First-principles data

compound	symmetry	method	result
YIn2Se4	R-3m, no. 166	r2SCAN+rVV10	volume of the unit cell (hexagonal axes) 612.6 Å³; number of atoms in the cell 21
CdMnTe2	Cm, no. 8	DFT (PBEsol)	unit cell volume 253.7 Å³; number of atoms in the cell 8
CoNiIn3	C222, no. 21	DFT-LDA	unit cell volume 1007 Å³; number of atoms in the cell 60
RbCuTe	P4/nmm	r2SCAN+rVV10	unit cell volume 171.2 Å³; number of atoms in the cell 6
titanium trialuminide	P4/mmm, no. 123	DFT (PBEsol)	conventional cell volume 64.44 Å³; number of atoms in the cell 4
europium polonide	Fm-3m, no. 225	DFT (PBEsol)	unit cell volume (Z = 4) 282.9 Å³; volume per atom 35.36 Å³
MgCoH7	C2/c, no. 15	DFT (PBEsol)	conventional cell volume (Z = 4) 304.6 Å³
Fe3Si4	I4/mmm, no. 139	r2SCAN meta-GGA	unit-cell volume 150.7 Å³; number of atoms in the cell 14